First-principles data

DFT-r2SCAN run on monoclinic ZnP2 finished: specific heat at 300 K = 0.506 J/(g K)
r2SCAN+rVV10 run on GaAl3Sb4 (P-43m, cubic) finished: specific heat at 300 K = 0.289 J/(g K)
r2SCAN+U run on MgNi2O4 (I41/a, tetragonal) finished: specific heat at 300 K = 0.624 J/(g K)
DFT-r2SCAN run on YAl7N8 (Cm, monoclinic) finished: specific heat at 300 K = 0.661 J/(g K)
DFT-r2SCAN run on delafossite LaCuO2 finished: specific heat at 300 K = 0.360 J/(g K)
DFT-r2SCAN run on La3MnAlS7 (P63, hexagonal) finished: specific heat at 300 K = 0.383 J/(g K)
r2SCAN+U run on Mn3WO6 (R-3) finished: specific heat at 300 K = 0.458 J/(g K)
DFT-r2SCAN run on P2Te2O9 (Cc, monoclinic) finished: specific heat at 300 K = 0.481 J/(g K)